We ran r2SCAN+U on ZnNi4O5 [C2/m] (remark: without scattering by spins) and found that its lattice thermal conductivity along the a axis at 300 K from the Boltzmann transport equation with r2SCAN+U is 18.64 W/(m·K), its b-axis lattice thermal conductivity κ_l at T = 300 K from Boltzmann transport theory at the r²SCAN+U level is 22.77 W/(m·K), its r²SCAN+U Boltzmann transport lattice thermal conductivity κ_lat along [001] at 300 K is 18.81 W/(m·K), its r2SCAN+U Boltzmann-transport lattice thermal conductivity κ_l along the highest-κ direction at 300 K is 22.77 W/(m·K) and its κ_l,avg (300 K, isotopically pure, BTE, r²SCAN+U) is 19.74 W/(m·K).